Computed values

We ran HISS on alpha2-trititanium aluminide (+2.4% biaxial strain in the (10-10) plane) and found that its theoretical band-gap energy is 0.00 eV. In the lab, unstrained Ti3Al (P63/mmc) shows a band gap of 0 eV (metallic, no gap).
We ran r²SCAN on the (001) facet of Mg2OS (Pmmn) (top layer MgS, then O, from the bulk band edges) and found that its E_vac − E_CBM is 1.58 eV.
When Sr2Pt4Ge3As (P-4m2) is calculated with r²SCAN, the lightness (L*) is 79, the a* is 2, the yellowness (b*) is 11 and the C*_ab is 12.
When K5CoPoO2 (P4/mmm) is calculated with r²SCAN+rVV10, the 3p orbital population per K atom (occupied states) is 6.0, the mean energy of the filled potassium 3p states measured from the valence band edge is -14.91 eV, the 3d orbital population per Co atom (occupied states) is 7.5, the mean energy of the filled cobalt 3d states measured from the valence band edge is -1.80 eV, the 6p orbital population per Po atom (occupied states) is 5.3 and the mean energy of the filled polonium 6p states measured from the valence band edge is -2.07 eV.